Simulation summary

[OFR2] blue gold (AuIn2): unit cell volume (Z = 4) = 278.9 Å³
[PET-OMat-S (machine-learned potential)] Mg3Cd5Zn2S6Se4 in P1: cell volume V = 505.9 Å³, number of formula units Z = 1, volume per atom = 25.29 Å³
[PET-OMat-S+D3(BJ) (machine-learned potential)] B2NP in C2/m: unit-cell volume (16 atoms) = 186.8 Å³, volume per atom = 11.67 Å³
[rev-vdW-DF2] MoSnSe4 in Imm2: unit cell volume = 287.1 Å³, number of atoms in the cell = 12, volume per atom = 23.92 Å³
[DFT (r2SCAN)] CoNiAl2 in I4/mmm: unit cell volume (Z = 4) = 184.2 Å³, volume per atom = 11.51 Å³
[PET-OMat-S (machine-learned potential)] Ga2SiSe in I-42d: unit cell volume (Z = 4) = 383.9 Å³, volume per atom = 23.99 Å³
[DFT (r2SCAN)] DyCr4Al8 in I4/mmm: volume of the unit cell (Z = 2) = 420.7 Å³
[DFT (r2SCAN)] InHf4S8 in P-3m1: unit cell volume = 357.1 Å³, number of atoms in the cell = 13